{"compound": "O4VZr", "space_group": "P2/c", "method": "r2SCAN+U", "electron density of states mass [m_e]": 7.7, "effective density of conduction states at 300 K [per cm³]": 5.4e+20, "distance to the next conduction band of its spin [eV]": 0.00, "hole mass [m_e]": 4.4, "hole density of states mass [m_e]": 4.7, "effective density of valence states at 300 K [per cm³]": 2.6e+20}
{"compound": "BiCs3", "space_group": "Fm-3m", "method": "r2SCAN+rVV10", "electron density of states mass [m_e]": 0.17, "effective density of conduction states at 300 K [per cm³]": 1.8e+18, "distance to the next conduction band [eV]": 0.33, "hole mass [m_e]": 0.92, "hole density of states mass [m_e]": 3.0, "effective density of valence states at 300 K [per cm³]": 1.3e+20}
{"compound": "Ce3Cs3PaSe8", "space_group": "R-3m", "method": "r2SCAN+rVV10", "electron density of states mass [m_e]": 7.6, "effective density of conduction states at 300 K [per cm³]": 5.3e+20, "distance to the next conduction band of its spin [eV]": 0.00, "distance to the conduction bottom of the other spin [eV]": 0.03, "hole density of states mass [m_e]": 12, "effective density of valence states at 300 K [per cm³]": 1e+21}
{"compound": "Na2O4Rb2Si", "space_group": "Pbca", "method": "r2SCAN", "electron density of states mass [m_e]": 0.48, "effective density of conduction states at 300 K [per cm³]": 8.3e+18, "distance to the next conduction band [eV]": 1.00, "hole mass [m_e]": 25, "hole density of states mass [m_e]": 14, "effective density of valence states at 300 K [per cm³]": 1.3e+21}
{"compound": "AlB4Na3O9", "space_group": "P2_1/m", "method": "r2SCAN", "electron density of states mass [m_e]": 0.57, "effective density of conduction states at 300 K [per cm³]": 1.1e+19, "distance to the next conduction band [eV]": 1.23, "hole mass [m_e]": 6.2, "hole density of states mass [m_e]": 9.9, "effective density of valence states at 300 K [per cm³]": 7.8e+20}
{"compound": "I4K2NaRb", "space_group": "P2/m", "method": "r2SCAN+rVV10", "electron density of states mass [m_e]": 0.33, "effective density of conduction states at 300 K [per cm³]": 4.8e+18, "distance to the next conduction band [eV]": 0.85, "hole mass [m_e]": 2.4, "hole density of states mass [m_e]": 3.9, "effective density of valence states at 300 K [per cm³]": 2e+20}
{"compound": "Br3CuFeI", "space_group": "P1", "method": "r2SCAN+U+rVV10", "electron density of states mass [m_e]": 11, "effective density of conduction states at 300 K [per cm³]": 8.9e+20, "distance to the next conduction band of its spin [eV]": 0.09, "hole mass [m_e]": 3.7, "hole density of states mass [m_e]": 6.6, "effective density of valence states at 300 K [per cm³]": 4.2e+20}
{"compound": "Sr2SeS", "space_group": "R3m", "method": "r2SCAN+rVV10", "electron density of states mass [m_e]": 1.3, "effective density of conduction states at 300 K [per cm³]": 3.9e+19, "distance to the next conduction band [eV]": 1.81, "hole mass [m_e]": 1.3, "hole density of states mass [m_e]": 2.6, "effective density of valence states at 300 K [per cm³]": 1e+20}
{"compound": "Cl5NpRb", "space_group": "C2/c", "method": "r2SCAN+rVV10", "electron density of states mass [m_e]": 15, "effective density of conduction states at 300 K [per cm³]": 1.5e+21, "distance to the next conduction band of its spin [eV]": 0.04, "hole mass [m_e]": 8.4, "hole density of states mass [m_e]": 9.5, "effective density of valence states at 300 K [per cm³]": 7.4e+20}
{"compound": "BaNpO5Zn", "space_group": "C2/c", "method": "r2SCAN", "electron density of states mass [m_e]": 3.9, "effective density of conduction states at 300 K [per cm³]": 1.9e+20, "distance to the next conduction band of its spin [eV]": 0.03, "hole density of states mass [m_e]": 41, "effective density of valence states at 300 K [per cm³]": 6.7e+21, "distance to the next valence band of its spin [eV]": 0.31}
{"compound": "Na2PdBr6", "space_group": "P21/c", "method": "r2SCAN+rVV10", "electron density of states mass [m_e]": 3.3, "effective density of conduction states at 300 K [per cm³]": 1.5e+20, "distance to the next conduction band [eV]": 0.00, "hole mass [m_e]": 4.5, "hole density of states mass [m_e]": 6.7, "effective density of valence states at 300 K [per cm³]": 4.3e+20}
{"compound": "F7SnY", "space_group": "P2_1", "method": "r2SCAN", "electron density of states mass [m_e]": 0.82, "effective density of conduction states at 300 K [per cm³]": 1.9e+19, "distance to the next conduction band [eV]": 0.82, "hole mass [m_e]": 19, "hole density of states mass [m_e]": 18, "effective density of valence states at 300 K [per cm³]": 1.8e+21}
{"compound": "O9SiTi2Y2", "space_group": "C2/m", "method": "r2SCAN", "electron density of states mass [m_e]": 5.0, "effective density of conduction states at 300 K [per cm³]": 2.8e+20, "distance to the next conduction band [eV]": 0.41, "hole mass [m_e]": 6.3, "hole density of states mass [m_e]": 13, "effective density of valence states at 300 K [per cm³]": 1.1e+21}
{"compound": "AgCdCs2F6", "space_group": "I4/mmm", "method": "r2SCAN", "electron density of states mass [m_e]": 6.8, "effective density of conduction states at 300 K [per cm³]": 4.5e+20, "distance to the next conduction band of its spin [eV]": 3.71, "hole mass [m_e]": 1.3, "hole density of states mass [m_e]": 1.6, "effective density of valence states at 300 K [per cm³]": 4.9e+19}
{"compound": "K3O6SbSr2", "space_group": "C2/m", "method": "r2SCAN", "electron density of states mass [m_e]": 0.44, "effective density of conduction states at 300 K [per cm³]": 7.2e+18, "distance to the next conduction band [eV]": 2.75, "hole mass [m_e]": 4.7, "hole density of states mass [m_e]": 16, "effective density of valence states at 300 K [per cm³]": 1.6e+21}
{"compound": "NbRbSe4Sr", "space_group": "P2_1/m", "method": "r2SCAN+rVV10", "electron density of states mass [m_e]": 1.6, "effective density of conduction states at 300 K [per cm³]": 5e+19, "distance to the next conduction band [eV]": 0.24, "hole mass [m_e]": 1.1, "hole density of states mass [m_e]": 3.2, "effective density of valence states at 300 K [per cm³]": 1.4e+20}
{"compound": "BaO3Zr", "space_group": "I4/mcm", "method": "r2SCAN", "electron density of states mass [m_e]": 1.5, "effective density of conduction states at 300 K [per cm³]": 4.5e+19, "distance to the next conduction band [eV]": 0.00, "hole mass [m_e]": 2.1, "hole density of states mass [m_e]": 6.9, "effective density of valence states at 300 K [per cm³]": 4.5e+20}
{"compound": "Ag2NbO6Ta", "space_group": "P2_12_12", "method": "r2SCAN", "electron density of states mass [m_e]": 1.7, "effective density of conduction states at 300 K [per cm³]": 5.4e+19, "distance to the next conduction band [eV]": 0.00, "hole mass [m_e]": 6.9, "hole density of states mass [m_e]": 9.3, "effective density of valence states at 300 K [per cm³]": 7.1e+20}
{"compound": "C12H16CdN2O8", "space_group": "C2/m", "method": "r2SCAN+rVV10", "electron density of states mass [m_e]": 2.5, "effective density of conduction states at 300 K [per cm³]": 9.8e+19, "distance to the next conduction band [eV]": 0.24, "hole mass [m_e]": 6.8, "hole density of states mass [m_e]": 11, "effective density of valence states at 300 K [per cm³]": 8.7e+20}
{"compound": "Ba3N6Re2Sr", "space_group": "P-3m1", "method": "r2SCAN", "electron density of states mass [m_e]": 6.6, "effective density of conduction states at 300 K [per cm³]": 4.2e+20, "distance to the next conduction band [eV]": 0.00, "hole mass [m_e]": 1.8, "hole density of states mass [m_e]": 2.0, "effective density of valence states at 300 K [per cm³]": 7.1e+19}
{"compound": "C12H14N4O6Zn", "space_group": "P-1", "method": "r2SCAN+rVV10", "electron density of states mass [m_e]": 2.2, "effective density of conduction states at 300 K [per cm³]": 8e+19, "distance to the next conduction band [eV]": 0.06, "hole mass [m_e]": 4.7, "hole density of states mass [m_e]": 8.9, "effective density of valence states at 300 K [per cm³]": 6.6e+20}
{"compound": "C3N6Sm2", "space_group": "C2/m", "method": "r2SCAN", "electron density of states mass [m_e]": 2.4, "effective density of conduction states at 300 K [per cm³]": 9.1e+19, "distance to the next conduction band [eV]": 1.13, "hole mass [m_e]": 2.0, "hole density of states mass [m_e]": 3.7, "effective density of valence states at 300 K [per cm³]": 1.8e+20}
{"compound": "HfO9Sr3Ti2", "space_group": "P-3m1", "method": "r2SCAN", "electron density of states mass [m_e]": 2.4, "effective density of conduction states at 300 K [per cm³]": 9.2e+19, "distance to the next conduction band [eV]": 0.00, "hole mass [m_e]": 1.9, "hole density of states mass [m_e]": 4.9, "effective density of valence states at 300 K [per cm³]": 2.7e+20}
{"compound": "As4Ca3Fe3O16", "space_group": "P2_1/c", "method": "r2SCAN+U", "electron density of states mass [m_e]": 0.50, "effective density of conduction states at 300 K [per cm³]": 8.9e+18, "distance to the next conduction band of its spin [eV]": 0.20, "hole density of states mass [m_e]": 24, "effective density of valence states at 300 K [per cm³]": 2.9e+21, "distance to the next valence band of its spin [eV]": 0.00}